According to r2SCAN meta-GGA, Mg2N4SiSn [I-42m, no. 121] (at a temperature of 300 K) has a frequency below which heat is carried in 100 nm grains (50%) of 139 cm-1 and a frequency below which heat is carried in 100 nm grains (90%) of 340 cm-1.

At the r2SCAN meta-GGA level, AlCr4PdS8 [I-4m2, no. 119] (at a temperature of 300 K) shows a frequency below which heat is carried in 100 nm grains (50%) of 77 cm-1 and a frequency below which heat is carried in 100 nm grains (90%) of 206 cm-1.

At the r2SCAN meta-GGA level, Cu6S8TaV [P-4m2, no. 115] (at a temperature of 600 K) shows a frequency below which heat is carried in 100 nm grains (50%) of 44 cm-1 and a frequency below which heat is carried in 100 nm grains (90%) of 71 cm-1.

According to r2SCAN+U, BaCuF7Fe [Cc, no. 9] (at a temperature of 300 K) has a frequency below which heat is carried in 100 nm grains (50%) of 44 cm-1 and a frequency below which heat is carried in 100 nm grains (90%) of 159 cm-1.

At the r2SCAN+rVV10 level, Fe2RaSe4 [I4/m, no. 87] (at a temperature of 600 K) shows a frequency below which heat is carried in 100 nm grains (50%) of 85 cm-1 and a frequency below which heat is carried in 100 nm grains (90%) of 271 cm-1.

At the r2SCAN+rVV10 level, BaIn2Te4 [Cccm, no. 66] (at a temperature of 600 K) shows a frequency below which heat is carried in 100 nm grains (50%) of 30 cm-1 and a frequency below which heat is carried in 100 nm grains (90%) of 77 cm-1.

According to r2SCAN meta-GGA, RhSSn [P2_1/c, no. 14] (at a temperature of 300 K) has a frequency below which heat is carried in 100 nm grains (50%) of 74 cm-1 and a frequency below which heat is carried in 100 nm grains (90%) of 133 cm-1.

At the r2SCAN meta-GGA level, LiNa3O6TeZn [C2, no. 5] (at a temperature of 300 K) shows a frequency below which heat is carried in 100 nm grains (50%) of 82 cm-1 and a frequency below which heat is carried in 100 nm grains (90%) of 215 cm-1.

According to r2SCAN+rVV10, Cd4TeSe3 [R3m] (at 300 K) has a frequency below which heat is carried in 100 nm grains (50%) of 36 cm-1 and a frequency below which heat is carried in 100 nm grains (90%) of 95 cm-1.

According to r2SCAN meta-GGA, AsCaP2 [P-1, no. 2] (at a temperature of 600 K) has a frequency below which heat is carried in 100 nm grains (50%) of 65 cm-1 and a frequency below which heat is carried in 100 nm grains (90%) of 149 cm-1.

According to r2SCAN+rVV10, spinel Lu2MnSe4 (at a temperature of 300 K) has a frequency below which heat is carried in 100 nm grains (50%) of 40 cm-1 and a frequency below which heat is carried in 100 nm grains (90%) of 105 cm-1.

According to r2SCAN+rVV10, Al2Mg2S2Se3 [P-3m1, no. 164] (at a temperature of 300 K) has a frequency below which heat is carried in 100 nm grains (50%) of 89 cm-1 and a frequency below which heat is carried in 100 nm grains (90%) of 139 cm-1.

At the r2SCAN+U level, delafossite CoCuO2 [R-3m, no. 166] (at a temperature of 600 K) shows a frequency below which heat is carried in 100 nm grains (50%) of 201 cm-1 and a frequency below which heat is carried in 100 nm grains (90%) of 340 cm-1.

At the r2SCAN meta-GGA level, SrO2 [C2/c] (at 300 K) shows a frequency below which heat is carried in 100 nm grains (50%) of 93 cm-1 and a frequency below which heat is carried in 100 nm grains (90%) of 197 cm-1.

According to r2SCAN meta-GGA, La2Be2O5 (lanthanum beryllate) [C2/c, no. 15] (at a temperature of 300 K) has a frequency below which heat is carried in 100 nm grains (50%) of 125 cm-1 and a frequency below which heat is carried in 100 nm grains (90%) of 509 cm-1.

At the r2SCAN+rVV10 level, Cu3Se2TaTe2 [Cmm2, no. 35] (at a temperature of 600 K) shows a frequency below which heat is carried in 100 nm grains (50%) of 38 cm-1 and a frequency below which heat is carried in 100 nm grains (90%) of 64 cm-1.